Computed values

## Ag2SnSiS4 in Pmn21, electrons
r²SCAN+SOC results
(PF/τ)_max (300 K): 11 ×10¹⁰ W/(m K² s)
(PF/τ)_max (600 K): 24 ×10¹⁰ W/(m K² s)
(PF/τ)_max (900 K): 35 ×10¹⁰ W/(m K² s)

## Cu3NbTe3Se in R3m, holes
r²SCAN+SOC results
remark: The undoped crystal's own electrons and holes change the coefficient by 10 μV/K or more up to 10¹⁸ per cm³ at 900 K, and the second set's often at heavier doping and lower temperature too. Those values hang on the gap, and on giving electrons and holes the same relaxation time. r2SCAN usually makes a gap too narrow. HSE06 gives these bands a gap of 1.40 eV
(PF/τ)_max (300 K): 6.8 ×10¹⁰ W/(m K² s)
(PF/τ)_max (600 K): 21 ×10¹⁰ W/(m K² s)
(PF/τ)_max (900 K): 35 ×10¹⁰ W/(m K² s)

## Li4MoO5 in P-1, electrons
HSE06+SOC results
(PF/τ)_max (300 K): 15 ×10¹⁰ W/(m K² s)
(PF/τ)_max (600 K): 18 ×10¹⁰ W/(m K² s)
(PF/τ)_max (900 K): 17 ×10¹⁰ W/(m K² s)

## Ca1 Ge2 Ir2 in I4/mmm, negative charge carriers (e⁻)
r²SCAN+SOC results
remark: The undoped crystal's own electrons and holes change the coefficient by 10 μV/K or more up to 10²¹ per cm³ at 300 K, up to 10²¹ at 600 K and up to 10²¹ at 900 K, and the second set's often at heavier doping and lower temperature too. Those values hang on the overlap, and on giving electrons and holes the same relaxation time
(PF/τ)_max (300 K): 0.016 ×10¹⁰ W/(m K² s)
(PF/τ)_max (600 K): 0.078 ×10¹⁰ W/(m K² s)
(PF/τ)_max (900 K): 0.20 ×10¹⁰ W/(m K² s)

## H2 O4 P1 Tl1 in P2_1/c, negative charge carriers (e⁻)
HSE06+SOC results
(PF/τ)_max (300 K): 8.9 ×10¹⁰ W/(m K² s)
(PF/τ)_max (600 K): 18 ×10¹⁰ W/(m K² s)
(PF/τ)_max (900 K): 27 ×10¹⁰ W/(m K² s)

## Ba5 N6 Ti2 in P-1, hole carriers
HSE06+SOC results
(PF/τ)_max (300 K): 11 ×10¹⁰ W/(m K² s)

## Sr3CaSn4O12 in Pm, holes
r²SCAN+SOC results
(PF/τ)_max (300 K): 15 ×10¹⁰ W/(m K² s)
(PF/τ)_max (600 K): 25 ×10¹⁰ W/(m K² s)
(PF/τ)_max (900 K): 27 ×10¹⁰ W/(m K² s)

## Bi1 N1 Nd2 in P4/nmm, negative charge carriers (e⁻)
r²SCAN+SOC results
remark: The undoped crystal's own electrons and holes change the coefficient by 10 μV/K or more up to 10²⁰ per cm³ at 300 K, up to 10²⁰ at 600 K and up to 10²¹ at 900 K, and the second set's often at heavier doping and lower temperature too. Those values, of which some even have their sign reversed, hang on the overlap, and on giving electrons and holes the same relaxation time. r2SCAN can close a real gap. In the DFT code and without spin-orbit coupling, HSE06 gives these bands no gap
(PF/τ)_max (300 K): 6.4 ×10¹⁰ W/(m K² s)
(PF/τ)_max (600 K): 16 ×10¹⁰ W/(m K² s)
(PF/τ)_max (900 K): 29 ×10¹⁰ W/(m K² s)

## keatite (SiO2) in P4_32_12, hole carriers
r²SCAN+SOC results
remark: The holes are so heavy that they may hop rather than move in bands, which the calculation assumes
(PF/τ)_max (300 K): 9.5 ×10¹⁰ W/(m K² s)
(PF/τ)_max (600 K): 9.5 ×10¹⁰ W/(m K² s)
(PF/τ)_max (900 K): 10 ×10¹⁰ W/(m K² s)

## P4 Th3 in I-43d, negative charge carriers (e⁻)
HSE06+SOC results
maximum power factor per unit relaxation time (PF/τ) for Seebeck magnitudes ≥ 100 μV/K at 900 K: 20 ×10¹⁰ W/(m K² s)

## TbCuPb in P63mc, electrons
r²SCAN+SOC results
remark: The undoped crystal's own electrons and holes change the coefficient by 10 μV/K or more up to 10²¹ per cm³ at 300 K, up to 10²¹ at 600 K and up to 10²¹ at 900 K, and the second set's often at heavier doping and lower temperature too. Those values hang on the overlap, and on giving electrons and holes the same relaxation time. r2SCAN can close a real gap. In the DFT code and without spin-orbit coupling, HSE06 gives these bands no gap
(PF/τ)_max (300 K): 2.3 ×10¹⁰ W/(m K² s)
(PF/τ)_max (600 K): 8.9 ×10¹⁰ W/(m K² s)
(PF/τ)_max (900 K): 17 ×10¹⁰ W/(m K² s)

## Ge1 Se2 in Ibam, negative charge carriers (e⁻)
HSE06+SOC results
(PF/τ)_max (300 K): 2.8 ×10¹⁰ W/(m K² s)
(PF/τ)_max (600 K): 8.0 ×10¹⁰ W/(m K² s)
(PF/τ)_max (900 K): 21 ×10¹⁰ W/(m K² s)